Compound & Symmetry & Method & Volume of the conventional unit cell [Å³] & Number of atoms in the cell \\
\hline
Ga1 Ru1 Sc1 & P6̄2m, hexagonal & HISS & 144.0 & 9 \\